As2SeS2 (No. 4) by HSE06 → calculated electronic band gap 2.28 eV; vs experimental value: As2SeS2 (amorphous): optical gap 1.79 eV (298 K, glass; edge at 15% transmission, 0.178 cm thick (absorption about 8 cm-1), optical transmission)
SrReO3N (No. 76) by HSE06 → calculated minimum direct band gap 4.48 eV, calculated Eg^SOC 4.43 eV, ρ 6.14 g/cm³, decomposition energy (negative if stable) 15 meV per atom